Simulation summary

Ag4ZnAl3 (space group P-6m2) | DFT-r2SCAN | root-mean-square Fermi velocity 10.10 10⁵ m/s | plasma frequency along a 6.08 eV | plasma frequency along b 6.08 eV | plasma frequency along c 6.68 eV
Nb2Se (space group C2/m) | DFT-r2SCAN | root-mean-square Fermi velocity 2.88 10⁵ m/s | plasma frequency along a 2.40 eV | plasma frequency along b 2.74 eV | plasma frequency along c 2.13 eV
Zr4ZnSi (space group P4/mcc) | DFT-r2SCAN | root-mean-square Fermi velocity 2.80 10⁵ m/s | plasma frequency along a 2.88 eV | plasma frequency along b 2.88 eV | plasma frequency along c 3.89 eV
LiHf2Al5 (space group Pbam) | DFT-r2SCAN | root-mean-square Fermi velocity 8.00 10⁵ m/s | plasma frequency along a 5.09 eV | plasma frequency along b 4.83 eV | plasma frequency along c 4.91 eV